Computed values

| formula | space group | theory | result |
|---|---|---|---|
| Cs2SnP2Se6 | P21/c, no. 14 | PBE+D3 | unit cell volume 1431 Å³; number of atoms in the cell 44; volume per atom 32.52 Å³ |
| HfSiC2 | Cm, no. 8 | DFT (LDA) | unit cell volume (40 atoms) 467.1 Å³ |
| CrPt5 | Cmmm, no. 65 | DFT (PBEsol) | unit cell volume 175.1 Å³; number of atoms in the cell 12 |
| Sc6TeO12 | R-3, no. 148 | SevenNet-0 (machine-learned potential) | unit cell volume (hexagonal axes, Z = 3) 664.2 Å³; volume per atom 11.65 Å³ |
| CaZn2P2 | P-3m1, no. 164 | hybrid DFT (HSE06) | unit cell volume 96.40 Å³; number of atoms in the cell 5 |
| Mg2Pd5Zn3 | Pmmm | DFT (PBEsol) | unit cell volume 143.7 Å³; number of atoms in the cell 10 |
| A15 Mo3Sn | Pm-3n, no. 223 | DFT (PBE) | unit cell volume 134.0 Å³; number of atoms in the cell 8; volume per atom 16.75 Å³ |
| CuCo4InS8 | F-43m | DFT (r2SCAN) | unit cell volume (Z = 4) 906.6 Å³ |
| KZn4Sb3 | P4/mmm | DFT (r2SCAN) | unit cell volume (8 atoms) 211.0 Å³ |
| 1T-zirconium diselenide | - | SCAN | unit cell volume 79.71 Å³; number of atoms in the cell 3 |
| Sr3ScRu2O9 | P21/c, no. 14 | DFT (r2SCAN) | unit cell volume 748.8 Å³; number of atoms in the cell 60 |
| SnTiS3Te | P3m1, no. 156 | DFT (LDA) | unit cell volume (6 atoms) 127.9 Å³; volume per atom 21.32 Å³ |
| NaTaSiO5 | C2/c, no. 15 | DFT (r2SCAN) | unit cell volume 389.8 Å³; number of formula units Z 4 |
| ZrCo3Si2 | P6/mmm, no. 191 | DFT (r2SCAN) | unit cell volume (6 atoms) 75.44 Å³ |
| Pd2AuSn2 | P-3m1 | DFT (PBEsol) | unit cell volume 96.87 Å³; number of formula units Z 1 |
| CdZnS2 | P3m1, no. 156 | DFT (PBE) | unit cell volume 91.75 Å³; number of formula units Z 1 |
| 1:2 ordered perovskite barium magnesium tantalate | - | RPBE | unit cell volume 216.3 Å³; number of formula units Z 1; volume per atom 14.42 Å³ |
| NiB (nickel monoboride) | Pnma, no. 62 | PET-OMat-S (machine-learned potential) | unit cell volume (8 atoms) 64.36 Å³ |
| TiNiPt2Al2 | Amm2, no. 38 | DFT (PBEsol) | unit cell volume (12 atoms) 167.6 Å³; volume per atom 13.97 Å³ |
| BaZnAsF | P4/nmm | DFT (PBE) | unit cell volume (Z = 2) 175.3 Å³ |
| AgYPd2 | P4/mmm, no. 123 | DFT (r2SCAN) | unit cell volume (4 atoms) 73.86 Å³ |
| TaFeRuAl | F-43m, no. 216 | DFT (r2SCAN) | unit cell volume (Z = 4) 218.1 Å³ |
| CsAgGeF6 | P312, no. 149 | PBEsol+D3 | unit cell volume 168.1 Å³; number of formula units Z 1 |
| Ge2Si | Pmn21, no. 31 | DFT (PBE) | unit cell volume (Z = 4) 272.0 Å³; volume per atom 22.67 Å³ |